Calculations on Cs6US6 (space group R-3) with r²SCAN+rVV10 yield an energy above hull of 0.0 meV/atom, a cohesive energy of 3.73 eV/atom, a density of 4.60 g/cm³ and a formation energy with spin-orbit coupling of -1.499 eV/atom. Calculations on Zn2ZrO4 (space group Pbam) with PET-MAD-S 1.6 (machine-learned potential) yield a lowest optical phonon at the zone centre (negative if imaginary) of 54.77 cm⁻¹, a mean lattice thermal conductivity at 300 K of 7.675 W/(m K) and a mean lattice thermal conductivity at 300 K with a single isotope of each element of 7.809 W/(m K).